| formula | symmetry | functional | result |
|---|---|---|---|
| TaPt3 | P-6m2 | HISS | conventional cell volume (Z = 1) 62.69 Å³ |
| Rb2PbCl2F4 | I4/mmm | r²SCAN | volume of the unit cell 490.9 Å³; number of formula units Z 2; volume per atom 27.27 Å³ |
| (PCl3)(PI3) | P31m | rev-vdW-DF2 | volume of the unit cell 303.8 Å³; number of formula units Z 1 |
| Sb4Se4Br3Cl | Cm | r²SCAN+D3(BJ)-ATM | cell volume V 714.1 Å³; number of atoms in the cell 24 |
| ScCu2Au2Sn | Imm2 | GGA-PBEsol | conventional cell volume 201.7 Å³; number of atoms in the cell 12; volume per atom 16.81 Å³ |
| PdGa5 | I4/mcm | PET-OMAD-S (machine-learned potential) | cell volume V (Z = 4) 405.0 Å³ |
| MgBePb2As4 | I-4 | HSE12s | conventional cell volume (Z = 2) 414.0 Å³; volume per atom 25.88 Å³ |
| Zr4NiGa | P4/mcc | PET-OMat-S (machine-learned potential) | volume of the conventional unit cell (12 atoms) 233.2 Å³ |